DFT results

According to r²SCAN, tetragonal La$_2$Pt$_4$Zn$_3$In in P$\bar{4}$m2, #115 has a nearest neighbours (Pt–Zn) of 2.50 Å, a nearest neighbours (Pt–In) of 2.69 Å and a nearest neighbours (La–Zn) of 3.25 Å. At the r²SCAN level, Sr2AuSn in P4/mmm shows a nearest neighbours (Sr–Au) of 3.31 Å and a nearest neighbours (Sr–Sn) of 3.50 Å. According to r²SCAN+rVV10, orthorhombic Cs$_2$NpTe$_3$ in Cmcm, #63 has a nearest neighbours (Np–Te) of 2.91 Å and a nearest neighbours (Cs–Te) of 3.86 Å. According to r²SCAN, monoclinic Tl$_2$Pb$_2$OsO$_6$ in C2/m, #12 has a nearest neighbours (Os–O) of 1.94 Å, a nearest neighbours (Pb–O) of 2.37 Å and a nearest neighbours (Tl–O) of 2.56 Å. At the r²SCAN+rVV10 level, rhombohedral Ba$_2$NAt in R$\bar{3}$m, #166 shows a nearest neighbours (Ba–N) of 2.82 Å and a nearest neighbours (Ba–At) of 3.70 Å. According to r²SCAN, rhombohedral Sr$_2$CuAu$_6$Si in R$\bar{3}$m, #166 has a nearest neighbours (Au–Si) of 2.42 Å, a nearest neighbours (Cu–Au) of 2.51 Å and a nearest neighbours (Sr–Au) of 3.48 Å. According to r²SCAN, cubic HfZrMnCo in F$\bar{4}$3m, #216 has a nearest neighbours (Hf–Mn) of 2.74 Å and a nearest neighbours (Zr–Co) of 2.74 Å. According to r²SCAN+rVV10, ZnSnSbAs in I212121 has a nearest neighbours (Zn–As) of 2.48 Å, a nearest neighbours (Zn–Sb) of 2.61 Å and a nearest neighbours (Sn–As) of 2.66 Å. According to r²SCAN+rVV10, triclinic NiBr$_2$F$_8$ in P$\bar{1}$, #2 has a nearest neighbours (Br–F) of 1.79 Å and a nearest neighbours (Ni–F) of 1.96 Å. According to r²SCAN, monoclinic Li$_3$Al$_2$RhO$_6$ in C2/m, #12 has a nearest neighbours (Al–O) of 1.92 Å, a nearest neighbours (Li–O) of 2.04 Å and a nearest neighbours (Rh–O) of 2.05 Å. According to r²SCAN, Mg2IrGa6 in P-3m1 has a nearest neighbours (Ir–Ga) of 2.59 Å and a nearest neighbours (Mg–Ga) of 2.94 Å. At the r²SCAN level, orthorhombic ScNiB$_2$ in Pnma, #62 shows a nearest neighbours (B–B) of 1.74 Å, a nearest neighbours (Ni–B) of 2.10 Å and a nearest neighbours (Sc–B) of 2.55 Å. At the r²SCAN level, LaPdAu3 in P21/m shows a nearest neighbours (Pd–Au) of 2.68 Å, a nearest neighbours (Au–Au) of 2.71 Å and a nearest neighbours (La–Pd) of 3.01 Å. At the r²SCAN level, cubic LaMgIn$_2$ in Fm$\bar{3}$m, #225 shows a nearest neighbours (La–In) of 3.27 Å and a nearest neighbours (Mg–In) of 3.27 Å. At the r²SCAN level, rhombohedral Ba$_3$Pd$_8$Au in R3m, #160 shows a nearest neighbours (Pd–Pd) of 2.73 Å, a nearest neighbours (Pd–Au) of 2.89 Å and a nearest neighbours (Ba–Pd) of 3.10 Å. At the r²SCAN+U level, rhombohedral Mg$_2$CdPuO$_6$ in R3, #146 shows a nearest neighbours (Mg–O) of 2.04 Å, a nearest neighbours (Pu–O) of 2.07 Å and a nearest neighbours (Cd–O) of 2.22 Å. At the r²SCAN level, tetragonal CoPd$_5$Cu$_4$ in P4/mmm, #123 shows a nearest neighbours (Pd–Cu) of 2.57 Å and a nearest neighbours (Co–Pd) of 2.60 Å. According to r²SCAN, cubic HfAuAl in F$\bar{4}$3m, #216 has a nearest neighbours (Au–Al) of 2.71 Å and a nearest neighbours (Hf–Au) of 2.71 Å. According to r²SCAN, orthorhombic HfIrAl in Cmcm, #63 has a nearest neighbours (Al–Al) of 2.61 Å, a nearest neighbours (Ir–Al) of 2.62 Å and a nearest neighbours (Hf–Ir) of 2.77 Å. According to r²SCAN+rVV10, triclinic C$_{18}$H$_{28}$MnN$_6$O$_2$S$_2$ in P$\bar{1}$, #2 has a nearest neighbours (H–O) of 0.98 Å, a nearest neighbours (H–C) of 1.08 Å, a nearest neighbours (N–C) of 1.18 Å, a nearest neighbours (C–S) of 1.63 Å and a nearest neighbours (N–Mn) of 2.15 Å. At the r²SCAN+U level, C2/c clinoferrosilite (FeSiO$_3$) shows a nearest neighbours (Si–O) of 1.61 Å and a nearest neighbours (Fe–O) of 1.98 Å. According to r²SCAN, orthorhombic NiCu in Cmmm, #65 has a nearest neighbours (Cu–Cu) of 2.43 Å and a nearest neighbours (Ni–Ni) of 2.43 Å. At the r²SCAN level, orthorhombic TiNiRhPt in Pmmm, #47 shows a nearest neighbours (Ni–Pt) of 2.63 Å and a nearest neighbours (Ti–Rh) of 2.63 Å. According to r²SCAN, V3Pd5 in Cmmm has a nearest neighbours (V–Pd) of 2.65 Å. According to r²SCAN+rVV10, orthorhombic CsTb$_2$Ag$_3$Te$_5$ in Cmcm, #63 has a nearest neighbours (Ag–Te) of 2.76 Å, a nearest neighbours (Tb–Te) of 3.07 Å and a nearest neighbours (Cs–Te) of 3.78 Å. According to r²SCAN+rVV10, orthorhombic Cs$_2$BaZnBi$_2$ in Pmc2$_1$, #26 has a nearest neighbours (Zn–Bi) of 2.73 Å, a nearest neighbours (Ba–Bi) of 3.58 Å and a nearest neighbours (Cs–Bi) of 3.69 Å. According to r²SCAN+rVV10, trigonal Hg$_2$ReF$_6$ in P$\bar{3}$1m, #162 has a nearest neighbours (Re–F) of 1.88 Å and a nearest neighbours (Hg–Hg) of 2.81 Å. According to r²SCAN, cuprite (Cu$_2$O) has a nearest neighbours (Cu–O) of 1.84 Å. According to r²SCAN+rVV10, monoclinic CsNaZnI$_4$ in P2$_1$/m, #11 has a nearest neighbours (Zn–I) of 2.58 Å, a nearest neighbours (Na–I) of 3.08 Å and a nearest neighbours (Cs–I) of 3.70 Å. According to r²SCAN, orthorhombic La$_2$Y in Immm, #71 has a nearest neighbours (La–Y) of 3.57 Å. According to r²SCAN, monoclinic SrLa$_2$F$_8$ in Cm, #8 has a nearest neighbours (La–F) of 2.41 Å and a nearest neighbours (Sr–F) of 2.55 Å. At the r²SCAN+U level, orthorhombic MnIrO$_4$ in Pnc2, #30 shows a nearest neighbours (Mn–O) of 1.92 Å and a nearest neighbours (Ir–O) of 1.97 Å.